DFT results

Task: estimate the r2SCAN result for monoclinic Hf5C4O (C2/m).
Answer: states at the Fermi level per eV per atom of its element (Hf 5d) 0.31, states at the Fermi level per eV per atom of its element (C 2p) 0.11 and states at the Fermi level per eV per atom of its element (O 2p) 0.088

Task: estimate the r2SCAN result for tetragonal Pd5Cu4Ga (P4/mmm).
Answer: states at the Fermi level per eV per atom of its element (Pd 4d) 0.18, states at the Fermi level per eV per atom of its element (Cu 3d) 0.15, states at the Fermi level per eV per atom of its element (Ga 4s) 0.041 and states at the Fermi level per eV per atom of its element (Ga 4p) 0.27

Q: What does r2SCAN give for monoclinic Y6InP2Se3 (C2/m)?
A: The states at the Fermi level per eV per atom of its element (Y 4d) is 0.44, the states at the Fermi level per eV per atom of its element (In 5s) is 0.005, the states at the Fermi level per eV per atom of its element (In 5p) is 0.40, the states at the Fermi level per eV per atom of its element (P 3p) is 0.056 and the states at the Fermi level per eV per atom of its element (Se 4p) is 0.068.

Task: estimate the r2SCAN+rVV10 result for anti-Th3P4-type Pr4Bi3.
Answer: states at the Fermi level per eV per atom of its element (Pr 5d) 1.30, states at the Fermi level per eV per atom of its element (Bi 6s) 0.008 and states at the Fermi level per eV per atom of its element (Bi 6p) 0.11

Task: estimate the r2SCAN result for W2Rh3Zn (P4/mmm).
Answer: states at the Fermi level per eV per atom of its element (W 5d) 0.63, states at the Fermi level per eV per atom of its element (Rh 4d) 0.40 and states at the Fermi level per eV per atom of its element (Zn 3d) 0.013

Q: What does r2SCAN give for FeCo3P4 (Pm)?
A: The states at the Fermi level per eV per atom of its element (Fe 3d) is 0.52, the states at the Fermi level per eV per atom of its element (Co 3d) is 0.50 and the states at the Fermi level per eV per atom of its element (P 3p) is 0.13.

Q: What does r2SCAN give for orthorhombic ScCoAl4 (Pmma)?
A: The states at the Fermi level per eV per atom of its element (Sc 3d) is 0.72, the states at the Fermi level per eV per atom of its element (Co 3d) is 0.52 and the states at the Fermi level per eV per atom of its element (Al 3p) is 0.11.

Q: What does r2SCAN give for tetragonal CuZn2Ga (P4/mmm)?
A: The states at the Fermi level per eV per atom of its element (Cu 3d) is 0.095, the states at the Fermi level per eV per atom of its element (Zn 3d) is 0.011, the states at the Fermi level per eV per atom of its element (Ga 4s) is 0.076 and the states at the Fermi level per eV per atom of its element (Ga 4p) is 0.44.

Task: estimate the r2SCAN+rVV10 result for monoclinic Tl2CaPaS4 (P2/m).
Answer: states at the Fermi level per eV per atom of its element (Tl 6s) 0.002, states at the Fermi level per eV per atom of its element (Tl 6p) 0.060, states at the Fermi level per eV per atom of its element (Ca 3d) 0.091, states at the Fermi level per eV per atom of its element (Pa 6d) 0.16, states at the Fermi level per eV per atom of its element (Pa 5f) 1.30 and states at the Fermi level per eV per atom of its element (S 3p) 0.025

Q: What does r2SCAN give for tetragonal BaCuSn3 (I4mm)?
A: The states at the Fermi level per eV per atom of its element (Ba 5d) is 0.15, the states at the Fermi level per eV per atom of its element (Cu 3d) is 0.064, the states at the Fermi level per eV per atom of its element (Sn 5s) is 0.052 and the states at the Fermi level per eV per atom of its element (Sn 5p) is 0.26.

Task: estimate the r2SCAN result for tetragonal YNiRhGe2 (P4/nmm).
Answer: states at the Fermi level per eV per atom of its element (Y 4d) 0.48, states at the Fermi level per eV per atom of its element (Rh 4d) 0.27, states at the Fermi level per eV per atom of its element (Ni 3d) 0.35, states at the Fermi level per eV per atom of its element (Ge 4s) 0.035 and states at the Fermi level per eV per atom of its element (Ge 4p) 0.20

Q: What does r2SCAN give for tetragonal Mg4ZrRh5 (P4/mmm)?
A: The states at the Fermi level per eV per atom of its element (Zr 4d) is 0.29 and the states at the Fermi level per eV per atom of its element (Rh 4d) is 0.47.

Task: estimate the r2SCAN result for hexagonal Zr2Cu3Al (P63/mmc).
Answer: states at the Fermi level per eV per atom of its element (Zr 4d) 1.23, states at the Fermi level per eV per atom of its element (Cu 3d) 0.14 and states at the Fermi level per eV per atom of its element (Al 3p) 0.35

Q: What does r2SCAN give for tetragonal Hf2Au3 (I4/mmm)?
A: The states at the Fermi level per eV per atom of its element (Hf 5d) is 1.26 and the states at the Fermi level per eV per atom of its element (Au 5d) is 0.12.

Q: What does r2SCAN give for orthorhombic Sr2ZnGe3 (Fmmm)?
A: The states at the Fermi level per eV per atom of its element (Sr 4d) is 0.50, the states at the Fermi level per eV per atom of its element (Zn 3d) is 0.013, the states at the Fermi level per eV per atom of its element (Ge 4s) is 0.061 and the states at the Fermi level per eV per atom of its element (Ge 4p) is 0.28.

Task: estimate the r2SCAN result for tetragonal Ti6CuZn (P4/mmm).
Answer: states at the Fermi level per eV per atom of its element (Ti 3d) 1.37, states at the Fermi level per eV per atom of its element (Cu 3d) 0.23 and states at the Fermi level per eV per atom of its element (Zn 3d) 0.026

Q: What does r2SCAN give for tetragonal Sm2Pd2Pb (P4/mbm)?
A: The states at the Fermi level per eV per atom of its element (Sm 5d) is 0.72, the states at the Fermi level per eV per atom of its element (Pd 4d) is 0.13, the states at the Fermi level per eV per atom of its element (Pb 6s) is 0.032 and the states at the Fermi level per eV per atom of its element (Pb 6p) is 0.44.

Q: What does r2SCAN give for YRhInGa4 (P4/mmm)?
A: The states at the Fermi level per eV per atom of its element (Y 4d) is 0.31, the states at the Fermi level per eV per atom of its element (Rh 4d) is 0.28, the states at the Fermi level per eV per atom of its element (In 5s) is 0.017, the states at the Fermi level per eV per atom of its element (In 5p) is 0.15, the states at the Fermi level per eV per atom of its element (Ga 4s) is 0.044 and the states at the Fermi level per eV per atom of its element (Ga 4p) is 0.19.

Task: estimate the r2SCAN+rVV10 result for monoclinic CsPdSe (C2/m).
Answer: states at the Fermi level per eV per atom of its element (Pd 4d) 0.31 and states at the Fermi level per eV per atom of its element (Se 4p) 0.34

Task: estimate the r2SCAN result for tetragonal Y5Pt2Ag (I4/mcm).
Answer: states at the Fermi level per eV per atom of its element (Y 4d) 1.06, states at the Fermi level per eV per atom of its element (Pt 5d) 0.14 and states at the Fermi level per eV per atom of its element (Ag 4d) 0.049

Task: estimate the r2SCAN result for orthorhombic NbBeSi (Pnma).
Answer: states at the Fermi level per eV per atom of its element (Nb 4d) 0.79 and states at the Fermi level per eV per atom of its element (Si 3p) 0.10

Task: estimate the r2SCAN result for monoclinic Ag2Zn4Ga (C2/m).
Answer: states at the Fermi level per eV per atom of its element (Ag 4d) 0.038, states at the Fermi level per eV per atom of its element (Zn 3d) 0.006, states at the Fermi level per eV per atom of its element (Ga 4s) 0.050 and states at the Fermi level per eV per atom of its element (Ga 4p) 0.32

Q: What does r2SCAN give for tetragonal Ba2Ag4Au3In (P-4m2)?
A: The states at the Fermi level per eV per atom of its element (Ba 5d) is 0.47, the states at the Fermi level per eV per atom of its element (Ag 4d) is 0.049, the states at the Fermi level per eV per atom of its element (Au 5d) is 0.063, the states at the Fermi level per eV per atom of its element (In 5s) is 0.082 and the states at the Fermi level per eV per atom of its element (In 5p) is 0.74.

Q: What does r2SCAN give for orthorhombic Sc4CO (Imma)?
A: The states at the Fermi level per eV per atom of its element (Sc 3d) is 0.94, the states at the Fermi level per eV per atom of its element (C 2p) is 0.059 and the states at the Fermi level per eV per atom of its element (O 2p) is 0.025.

Q: What does r2SCAN give for Sr3Rh4Ge4 (I-43m)?
A: The states at the Fermi level per eV per atom of its element (Sr 4d) is 0.33, the states at the Fermi level per eV per atom of its element (Rh 4d) is 0.43, the states at the Fermi level per eV per atom of its element (Ge 4s) is 0.045 and the states at the Fermi level per eV per atom of its element (Ge 4p) is 0.33.

Task: estimate the r2SCAN result for cubic Sr2Au6Si (Fm-3m).
Answer: states at the Fermi level per eV per atom of its element (Sr 4d) 0.33, states at the Fermi level per eV per atom of its element (Au 5d) 0.068 and states at the Fermi level per eV per atom of its element (Si 3p) 0.45

Q: What does r2SCAN give for tetragonal TiMnRu2 (P4/mmm)?
A: The states at the Fermi level per eV per atom of its element (Ti 3d) is 0.29, the states at the Fermi level per eV per atom of its element (Mn 3d) is 0.50 and the states at the Fermi level per eV per atom of its element (Ru 4d) is 0.70.

Task: estimate the r2SCAN result for monoclinic MgCu2Au6 (C2/m).
Answer: states at the Fermi level per eV per atom of its element (Cu 3d) 0.099 and states at the Fermi level per eV per atom of its element (Au 5d) 0.070

Q: What does r2SCAN give for tetragonal LaAu2Al4Ge (P4/nmm)?
A: The states at the Fermi level per eV per atom of its element (La 5d) is 0.29, the states at the Fermi level per eV per atom of its element (La 4f) is 0.12, the states at the Fermi level per eV per atom of its element (Au 5d) is 0.029, the states at the Fermi level per eV per atom of its element (Al 3p) is 0.14, the states at the Fermi level per eV per atom of its element (Ge 4s) is 0.014 and the states at the Fermi level per eV per atom of its element (Ge 4p) is 0.19.

Task: estimate the r2SCAN result for trigonal MgAg3Zn8 (P3m1).
Answer: states at the Fermi level per eV per atom of its element (Ag 4d) 0.036 and states at the Fermi level per eV per atom of its element (Zn 3d) 0.005

Task: estimate the r2SCAN result for tetragonal Mg2Ni (I4/mmm).
Answer: states at the Fermi level per eV per atom of its element (Ni 3d) 0.51

Q: What does r2SCAN give for tetragonal Ca4Ga2N (I41/amd)?
A: The states at the Fermi level per eV per atom of its element (Ca 3d) is 0.20, the states at the Fermi level per eV per atom of its element (Ga 4s) is 0.009, the states at the Fermi level per eV per atom of its element (Ga 4p) is 0.53 and the states at the Fermi level per eV per atom of its element (N 2p) is 0.024.